crystal	symmetry	theory	interband ε2 averaged over 800–2500 nm
Pd2CuAg	#160	DFT (r2SCAN)	25
Cu2Sb	#129	DFT (r2SCAN)	24
TaNb4Se2S2	#12	DFT (r2SCAN)	37
CaNiPdP2	I-4m2	DFT (r2SCAN)	15
SrMg4Si2	#136	DFT (r2SCAN)	22
TaV4W3	Pmmm	DFT (r2SCAN)	25
ScNi6As4	#187	DFT (r2SCAN)	37
Ca5Zn2Bi5	#12	r2SCAN+rVV10	16
Ti2WSn	#123	DFT (r2SCAN)	29
NbPdPt	#63	DFT (r2SCAN)	34
ScMg3Au12	#123	DFT (r2SCAN)	36
Y2AuAl	#123	DFT (r2SCAN)	19
PdAu2Zn2	#166	DFT (r2SCAN)	35
VRhIrGa	#119	DFT (r2SCAN)	26
Zr2NbGe6	#21	DFT (r2SCAN)	32
AgMnO3	#65	r2SCAN+U	5.0